Fd-3m MgCu2(110) on R-3m Sr2NI(0001) | r2SCAN+rVV10 (remark: this method failed a lab check: work of separation) | work of separation per unit area 0.48 J/m^2
WS$_{2}$ (0001) [P6$_{3}$/mmc]/SbI$_{3}$ (01$\bar{1}$2) [R$\bar{3}$] interface | r2SCAN+rVV10 with HSE06 band edges | VBO (WS$_{2}$ − SbI$_{3}$) 0.729 eV | CBO (WS$_{2}$ − SbI$_{3}$) 0.0439 eV
Sr$_{6}$Sn$_{2}$ON in Fm$\bar{3}$m | r2SCAN+rVV10 | calculated SOC-corrected band gap 0.00 eV
Mn2S3 in R-3 | DFT (r2SCAN) | total magnetic moment per atom 0.0 μB/atom
TiTaNbW in F$\bar{4}$3m | DFT (r2SCAN) | total magnetic moment per atom 0.0 μB/atom
C$_{18}$H$_{30}$CdN$_{4}$O$_{6}$S$_{2}$ in P$\bar{1}$ | r2SCAN+rVV10 | bulk/shear modulus ratio 2.36 | longitudinal sound velocity 3.85 km/s | transverse wave speed c$_{T}$ 2.00 km/s | average elastic wave velocity v$_{m}$ 2.24 km/s | Debye temperature (Θ$_{D}$) 323 K | minimum phonon thermal conductivity 1.0 W/(m K)
MnNi3Ga2 in P4/mmm | DFT (r2SCAN) | imaginary part of the dielectric constant due to interband transitions at 0.5 eV 82 | imaginary part of the dielectric constant due to interband transitions at 0.75 eV 44 | imaginary part of the dielectric constant due to interband transitions at 1 eV 31 | imaginary part of the dielectric constant due to interband transitions at 1.25 eV 22 | imaginary part of the dielectric constant due to interband transitions at 1.5 eV 15 | imaginary part of the dielectric constant due to interband transitions at 2 eV 11
ordered LiTa$_{0.125}$Nb$_{0.875}$O$_{3}$ in R3, holes | HSE06 + spin-orbit coupling | S (600 K, doping 1e+18 cm⁻³) 829 μV K⁻¹ | S (600 K, doping 1e+19 cm⁻³) 631 μV K⁻¹ | S (600 K, doping 1e+20 cm⁻³) 434 μV K⁻¹ | S (600 K, doping 1e+21 cm⁻³) 245 μV K⁻¹
CsScS$_{2}$O$_{8}$ in P$\bar{3}$m1 | HSE06+BSE | lowest direct exciton binding energy 1.458 eV | energy of the lowest optically active exciton 5.133 eV | BSE refractive index at 589 nm 1.666 [observed: CsScS2O8 (trigonal, anhydrous alum type, P321): refractive index 1.56 (single crystal, at 589 nm, along c)]
NiGaSe$_{2}$ in I$\bar{4}$2d | rev-vdW-DF2 | mass per unit volume 5.53 g/cm^3 | energy relative to competing phases 100 meV atom⁻¹ | density of states at the Fermi level 0.66 per eV per atom
Sr$_{2}$MgS$_{3}$ in P$\bar{3}$m1 | DFT (r2SCAN) | nearest-neighbour bond length d(Mg–S) 2.73 Å | nearest-neighbour bond length d(Sr–S) 2.97 Å
Ba4Sn2O in P21/m, holes | r2SCAN + spin-orbit coupling (remark: The undoped crystal's own electrons and holes change the coefficient by 10 μV/K or more up to 10²⁰ per cm³ at 300 K, up to 10²⁰ at 600 K and up to 10²⁰ at 900 K, and the second set's often at heavier doping and lower temperature too. Those values, of which some even have their sign reversed, hang on the overlap, and on giving electrons and holes the same relaxation time. r2SCAN can close a real gap. HSE06 gives these bands no gap) | S (600 K, doping 1e+18 cm⁻³) -20 μV K⁻¹ | S (600 K, doping 1e+19 cm⁻³) -17 μV K⁻¹ | S (600 K, doping 1e+20 cm⁻³) 16 μV K⁻¹ | S (600 K, doping 1e+21 cm⁻³) 23 μV K⁻¹
a-InGaZnO$_{4}$, copper interstitial defect, site average | hybrid DFT (HSE06) (remark: this method missed its lab check; a learned potential made the glass; only 2 of 6 sites gave a value) | vertical transition level (+2 → +3) relative to the valence band maximum -0.74 eV | vertical trap depth below the conduction band edge for q = +2 → +3 3.44 eV | vertical transition level (+2 → +1) relative to the valence band maximum 3.11 eV | vertical trap depth below the conduction band edge for q = +2 → +1 -0.37 eV
VNi$_{14}$In in P4/mmm | DFT (r2SCAN) | heat of formation 0.0 eV per atom
C$_{6}$H$_{18}$I$_{6}$N$_{2}$Pb in P2$_{1}$/c | r2SCAN shifted to the HSE06 gap + spin-orbit coupling | n(0) 2.04 | high-frequency dielectric constant ε$_{∞}$ 4.15 | refractive index at 589 nm 2.24 | long-wavelength Δn 0.122 | Δn at 589 nm 0.121 | energy at which direct absorption first reaches 1 per micrometre 2.04 eV
RbLiHgS2 in I-4m2 | r2SCAN+rVV10 shifted to the HSE06 gap | calculated optical absorption onset relative to E$_{g}$ 0.09 eV | energy at which direct absorption first reaches 10 per micrometre 3.02 eV | α$_{direct}$ at λ = 589 nm 0.50 per μm | photovoltaic efficiency limit of a 0.5 μm film from direct optical transitions 18.8 %